Computed values

According to r2SCAN, HfInGa$_{2}$ (space group P$\bar{4}$m2) has a net moment per formula unit of 0.00 μB.
According to r2SCAN, BaCdO$_{2}$ (space group Pnma) has a net moment per formula unit of 0.00 μB.
According to r2SCAN+U, InPu$_{2}$Br$_{6}$ (space group P$\bar{3}$1m) has a magnetic moment per formula unit of 11.00 μB.
At the r2SCAN+U level, CuSe$_{2}$O$_{5}$ (space group P2$_{1}$/c) shows a magnetic moment per formula unit of 0.00 μB.
According to r2SCAN+rVV10, NaCuAl$_{2}$Te$_{4}$ (space group I$\bar{4}$2m) has a total magnetic moment of 0.00 μB per formula unit.
According to r2SCAN, Tl$_{2}$BI$_{6}$ (space group I$\bar{4}$2m) has a total magnetic moment per formula unit of 0.00 μ_B.
According to r2SCAN, Mg$_{2}$Ti$_{3}$Se$_{8}$ (space group P2$_{1}$3) has a net moment of 0.00 μB/formula unit.
According to PBE, Ni$_{2}$ZrTe$_{2}$ (space group I$\bar{4}$2d) has a total magnetic moment per formula unit of 0.00 μB.
According to r2SCAN, LaIn$_{3}$S$_{6}$ (space group P2$_{1}$/m) has a total magnetic moment of 0.00 μB/formula unit.
At the PW91 level, rocksalt GdN shows a M$_{tot}$ of 7.00 μB per formula unit.
According to HSE06, Pb$_{5}$Ta$_{4}$O$_{15}$ (space group P$\bar{3}$m1) has a M$_{tot}$ of 0.00 μB per formula unit.
At the r2SCAN level, Nd$_{4}$Ti$_{4}$O$_{9}$Se$_{5}$ (space group Amm2) (remark: 4f moments left out) shows a total spin moment per formula unit of 0.00 μB.
At the r2SCAN+rVV10 level, KBaPtBi (space group Ama2) shows a magnetic moment per formula unit of 0.00 μB.
At the r2SCAN level, Sr$_{2}$RuO$_{4}$ (space group Pbam) shows a magnetic moment of 0.00 μB/formula unit.
At the PBE+U level, Cs$_{2}$Ni$_{6}$O$_{7}$ (space group Pnnm) shows a magnetic moment per formula unit of 0.00 μB.
At the r2SCAN+U level, Na$_{2}$Mn(PO$_{4}$)F (space group P2$_{1}$/c) shows a total spin moment of 0.00 μB per formula unit.
According to r2SCAN+rVV10, CoIn (space group P6/mmm) has a net moment per formula unit of 1.61 μB.
At the r2SCAN+rVV10 level, Na$_{2}$ScPaTe$_{4}$ (space group P2/m) shows a magnetic moment of 0.00 μB per formula unit.
At the r2SCAN+rVV10 level, orthorhombic MgSiN$_{2}$ (space group Pna2$_{1}$) shows a net magnetic moment of 0.00 μB/formula unit.
At the r2SCAN level, Sr$_{3}$SbBO$_{3}$ (space group P6$_{3}$/mmc) shows a total magnetic moment of 0.00 μB per formula unit.
At the r2SCAN+rVV10 level, Rb$_{2}$TiOCl$_{4}$ (space group P4mm) shows a magnetic moment of 0.00 μB per formula unit.
According to r2SCAN, YMoN$_{2}$ (space group C2/m) has a net moment of 0.00 μB/formula unit.
At the vdW-DF2 level, A15 Cr3Ga (space group Pm-3n) shows a magnetic moment of 0.00 μB/formula unit.
At the r2SCAN+D4 level, SiPH$_{6}$Br (space group Cm) shows a total spin moment of 0.00 μB per formula unit.
According to r2SCAN, Ba5Au2O8 (space group I4/mmm) has a magnetic moment per formula unit of 0.00 μB.
At the HSE06 level, Cs$_{4}$B$_{6}$Bi$_{5}$Sb$_{6}$ (space group F23) shows a total magnetic moment of 0.00 μB per formula unit.
According to r2SCAN+rVV10, CdInCl$_{3}$ (space group Pnma) has a M$_{tot}$ of 0.00 μB per formula unit.
According to r2SCAN, SrCuOsO5 (space group C2/c) has a net magnetic moment of 1.00 μB/formula unit.
According to r2SCAN+rVV10, AlSbO$_{3}$ (space group R$\bar{3}$) has a net magnetic moment of 0.00 μB per formula unit.
At the r2SCAN level, Ca$_{3}$InO (space group Pm$\bar{3}$m) (remark: the magnetic order is undecided) shows a total spin moment per formula unit of 0.31 μB.
At the HSE06 level, Ca3N2 (space group R-3c) shows a magnetic moment of 0.00 μB per formula unit.
According to PBE+U, CaEuZn3Ge6 (space group Cmcm) has a total magnetic moment per formula unit of 0.00 μ_B.